Al3 Nb2 Ni1 (R-3m, #166) / PET-OMat-S (machine-learned potential) / volume of the conventional unit cell (hexagonal axes): 270.6 Å³ / number of atoms in the cell: 18
Bi1 Co2 Sc6 (Immm, #71) / r2SCAN / volume of the conventional unit cell (Z = 4): 745.6 Å³
Cd4 Fe1 O1 Se3 Te1 (P1, #1) / PBEsol / volume of the conventional unit cell (Z = 1): 250.0 Å³
La1 N2 Ti1 (R-3m, #166) / PET-MAD-S 1.6 (machine-learned potential) / volume of the conventional unit cell (hexagonal axes): 155.8 Å³ / number of atoms in the cell: 12 / volume per atom: 12.99 Å³
Br2 Sn1 (Pmn21, #31) / r2SCAN / volume of the conventional unit cell: 214.4 Å³ / number of formula units Z: 2 / volume per atom: 35.73 Å³
Ag8TeBr6 (R-3) / r2SCAN+rVV10 / volume of the conventional unit cell (hexagonal axes): 1102 Å³ / number of formula units Z: 3 / volume per atom: 24.50 Å³
Li6Au7Al16 (Fm-3m) / PBEsol / volume of the conventional unit cell: 1964 Å³ / number of formula units Z: 4
ZrTiAs2 (P-6m2) / PBEsol / volume of the conventional unit cell (8 atoms): 146.4 Å³